As measured, SrCl2 (Fm-3m) has a refractive index of 1.65 (at 589 nm). When fluorite-type SrCl2 (space group Fm-3m) is calculated with revPBE (remark: of the electrons alone, at long wavelengths), the refractive index is 1.67 and the birefringence is 0.000.